{"compound": "YNiAl4Ge2", "space_group": "R-3m, rhombohedral", "method": "PET-OMat-S (machine-learned potential)", "cell volume V (hexagonal axes, 24 atoms) [Å³]": 451.5, "volume per atom [Å³]": 18.81}
{"compound": "Pd5PbSi", "space_group": "P4/mmm", "method": "DFT (r2SCAN)", "cell volume V (7 atoms) [Å³]": 113.1}
{"compound": "WVSiGe", "space_group": "Pmm2, orthorhombic", "method": "DFT-PBEsol", "volume of the conventional unit cell (Z = 2) [Å³]": 114.4}
{"compound": "hafnium orthosilicate (HfSiO4)", "space_group": "F-43m, cubic", "method": "DFT (LDA)", "volume of the conventional unit cell (24 atoms) [Å³]": 541.4, "volume per atom [Å³]": 22.56}
{"compound": "RbK3S4", "space_group": "C2, monoclinic", "method": "r2SCAN+rVV10", "unit cell volume [Å³]": 511.5, "number of formula units Z": 2, "volume per atom [Å³]": 31.97}
{"compound": "MgIn2", "space_group": "R32, rhombohedral", "method": "N12", "volume of the conventional unit cell (hexagonal axes) [Å³]": 430.4, "number of atoms in the cell": 18, "volume per atom [Å³]": 23.91}
{"compound": "Cs15Ca16CrI16Br32", "space_group": "Cm, monoclinic", "method": "r2SCAN0", "unit cell volume (160 atoms) [Å³]": 6294}
{"compound": "Ta2Nb2C3As2", "space_group": "P-3m1, trigonal", "method": "DFT (r2SCAN)", "conventional cell volume [Å³]": 120.2, "number of atoms in the cell": 9, "volume per atom [Å³]": 13.36}
{"compound": "YInAl2N4", "space_group": "C2/m, monoclinic", "method": "SCAN+rVV10", "unit cell volume [Å³]": 173.2, "number of formula units Z": 2, "volume per atom [Å³]": 10.83}
{"compound": "Zr6BSi2", "space_group": "P-62m, hexagonal", "method": "DFT (r2SCAN)", "unit cell volume [Å³]": 168.5, "number of formula units Z": 1}
{"compound": "Mg6Au", "space_group": "Cmcm, orthorhombic", "method": "DFT (r2SCAN)", "cell volume (Z = 4) [Å³]": 586.9, "volume per atom [Å³]": 20.96}
{"compound": "MgBi2O6", "space_group": "C2/m, monoclinic", "method": "DFT-PBEsol", "volume of the unit cell (Z = 2) [Å³]": 248.1}
{"compound": "scheelite hafnium germanate", "method": "DFT (r2SCAN)", "unit-cell volume [Å³]": 246.2, "number of formula units Z": 4, "volume per atom [Å³]": 10.26}
{"compound": "ZrCuGe", "space_group": "P4/nmm, tetragonal", "method": "BLYP", "cell volume V [Å³]": 104.5, "number of formula units Z": 2, "volume per atom [Å³]": 17.42}
{"compound": "titanium orthosilicate (TiSiO4)", "space_group": "P321, trigonal", "method": "DFT (r2SCAN)", "cell volume (Z = 2) [Å³]": 221.5}
{"compound": "ZnSb2O6", "space_group": "P42/mnm", "method": "LAK", "unit cell volume (18 atoms) [Å³]": 208.6}